r²SCAN predicts that BFe$_2$SiZr in Cmcm, no. 63 has a ρ$_{calc}$ of 6.23 g/cc, an energy relative to the most stable decomposition products of 201 meV/atom, an E$_{coh}$ of 5.59 eV atom⁻¹ and a D(E$_F$) of 0.39 per eV per atom.
HSE06@PBE gives a substitutional nitrogen impurity at the oxygen site (site 3 of 3) in ordered Ge$_{0.75}$Si$_{0.25}$O$_2$ in Cmmm, no. 65 (1 out of 16) a theoretical largest gap near E$_F$ of 2.927 eV, a theoretical energy gap between occupied and unoccupied states of 2.927 eV, a total spin moment m$_s$ of the cell of 1 μ_B and a maximum site-projected spin moment of 0.300 μ_B.
r2SCAN+U gives O$_7$P$_2$V$_2$ in C2/m, no. 12 a maximum local moment m$_{max}$ of 2.27 μ_B, a magnetization of 0.00 T and a magnetic energy difference ΔE = E$_{other}$ − E$_{FM}$ (lowest-energy other order) of -25 meV per magnetic atom.
GW (G0W0 from PBEsol) gives BaMg$_2$P$_2$ in P$\bar{3}$m1, no. 164 (biaxial ε$_∥$ = +1.5%, (0001) plane) a theoretical lowest direct band-gap energy E$_{dir}$ of 2.561 eV.
GGA-PBEsol predicts that Al$_2$As$_3$In in I$\bar{4}$m2, no. 119 (in the InAl$_2$Sb$_3$ lattice) has a nearest-neighbor distance averaged over all atoms of 2.697 angstrom and an avg. NN distance at the As site (4 neighbors) of 2.722 angstrom.
r2SCAN+U predicts that ScU3O6(OH)6 in R-3 has a ρ$_{calc}$ of 5.97 g/cc.
GGA-PBE predicts that hcp Y in P6$_3$/mmc, no. 194 has a lowest zone-center optical phonon frequency (negative if imaginary) of 87.48 cm-1.
an optimally tuned hybrid (PBE-based) predicts that HgI$_6$Tl$_4$ in P4/mnc, no. 128 has a tuned short-range exact-exchange admixture of 37.5 % and a spread of the Wannier function used for tuning of 5.36 Å².
r²SCAN gives GeNaNiRa in Cmcm, no. 63 a hyperbolic bandwidth of 0.00 eV, a chroma C* of 15, a lightness L* of 75, an a* value of 0.00, a CIELAB b* of 15 and a minimum principal-axis plasma energy ħω_p,min of 1.74 eV.
r²SCAN predicts that F$_2$OSeSm$_2$ in P6$_3$/m, no. 176 has a ρ$_{calc}$ of 7.04 g/cc and an energy relative to the most stable decomposition products of -13 meV/atom.
r²SCAN gives CoPt$_2$Se$_4$ in Fd$\bar{3}$m, no. 227 a ρ$_{calc}$ of 9.11 g/cc, an energy relative to the most stable decomposition products of 89 meV/atom, an E$_{coh}$ of 4.05 eV atom⁻¹ and a D(E$_F$) of 0.28 per eV per atom.
HSEsol predicts that a substitutional tantalum impurity at the molybdenum site in a sheet of MoSSe (1 out of 12) (remark: doubtful) has an ionisation energy of 5.74 eV.
r²SCAN gives Al$_2$Os$_2$Si in I4/mmm, no. 139 an atomic volume of 13.3 Å3/atom.
PBEsol+DMFT at 600 K with a fixed double counting gives Ti4CrGa3 in I4/mcm (double counting: fixed, kelvin: 600) a magnetic-ion share of the DMFT DOS at the gap edge where that share is smaller (0 if gapless or if a wide band sets the gap) of 0.0 %.
r²SCAN gives Ga$_5$KO$_{16}$Sn$_8$ in I$\bar{4}$, no. 82 a ρ$_{calc}$ of 4.09 g/cc, an energy relative to the most stable decomposition products of 155 meV/atom and an E$_{coh}$ of 4.45 eV atom⁻¹.
PBE+D3(BJ) predicts that antifluorite K$_2$Se in Fm$\bar{3}$m, no. 225 (in the K$_2$S lattice) has an average electron effective mass of 0.32 mₑ.
r2SCAN+rVV10 gives CaF$_6$Po in R$\bar{3}$, no. 148 a magnetization M of 0.00 Bohr magnetons per atom.
PET-OMat-S (machine-learned potential) gives Co$_8$Mo$_3$Ti in P$\bar{4}$m2, no. 115 (+2% biaxial strain in (001), no Poisson relaxation) an E$_{strain}$ of 13.26 meV/atom and an average in-plane stress (tensile positive) of 8.468 GPa.
GGA-PBE predicts that NiAs-type BiPt has a density of states N(E) averaged over approximately E$_F$ ± 0.2 eV of 0.484 states/eV per atom and a Fermi-surface average of v$_F$ of 8.690 10⁵ m/s.
r²SCAN predicts that Ba$_2$NiSi$_3$ in P$\bar{6}$2m, no. 189 has an atomic volume of 25.0 Å3/atom.
r²SCAN gives rhombohedral N$_3$Na (under uniaxial strain of +3% in the [0001] direction) a mean transverse normal strain of -1.102 %.
PW91 predicts that GePtZr in F$\bar{4}$3m, no. 216 has a hole effective mass m$_h$* harmonically averaged over directions of 0.375 mₑ, a Voigt–Reuss–Hill shear modulus of 58.57 GPa, an E$_{Hill}$ of 154.8 GPa, an elastic stiffness c11 of 201.5 GPa and an elastic stiffness c12 of 115.5 GPa.
GGA-PBEsol predicts that AlB$_2$Sb$_3$ in I$\bar{4}$m2, no. 119 has an atomic volume of 21.4 Å3/atom.
GGA-PBE gives InLi$_2$LuO$_4$ in I$\bar{4}$m2, no. 119 a Voigt–Reuss–Hill shear modulus of 42.52 GPa, an E$_{Hill}$ of 110.6 GPa, an elastic stiffness c11 of 190.6 GPa and an elastic stiffness c12 of 162.9 GPa.
GGA-PBEsol gives N$_3$NaTi$_2$ in P$\bar{3}$m1, no. 164 an electronic dielectric constant of 11.18, a min ω$_{opt}$(Γ) of 115 cm-1, a highest zone-centre vibrational frequency including the LO shift of 685 cm-1 and an average frequency ω$_{avg}$ of the polar lattice vibrations of 223 cm-1.
PBE+D3(BJ) gives In6TeSSe4 in Cm a hole effective mass m$_h$* harmonically averaged over directions of 0.139 mₑ.
GGA-PBE gives the (211) surface of B2 TaRu in Pm-3m a vacuum work function of 4.22 eV.
PET-OMat, quasi-harmonic to first order (on a structure that the potential relaxed and DFT didn't) predicts that GeMnNi$_2$O$_6$ in R3, no. 146 has a direction-averaged linear CTE at room temperature (MLIP) of 7.6 10⁻⁶/K, a MLIP-predicted mean CLTE, 300 K to 1000 K of 9.4 10⁻⁶/K, a thermodynamic Grüneisen parameter at room temperature computed with a machine-learned interatomic potential of 1.23, an α$_a$(300 K) from a machine-learned interatomic potential of 9.4 10⁻⁶/K, a b-axis CTE at room temperature (ML potential) of 9.4 10⁻⁶/K and a linear thermal expansion coefficient α$_c$ at room temperature calculated with a machine learning interatomic potential of 4.1 10⁻⁶/K.
r2SCAN+U predicts that NbVO4 in I41md has a theoretical smallest valence-to-conduction band separation at the same k-point of 1.16 eV.
GGA-PBE predicts that BiRhTe$_3$ in Pnma, no. 62 has a ΔE$_f$ of -0.28 eV atom⁻¹.
DFT-LDA gives AuBiNa in P$\bar{6}$m2, no. 187 a ρ$_{calc}$ of 10.22 g/cc and a D(E$_F$) of 0.18 per eV per atom.
PBE+D3(BJ) gives a two-dimensional structure of SSeW in R3m, no. 160 (3 ML) a cleavage energy E$_{cl}$ of 0.65 J/m^2.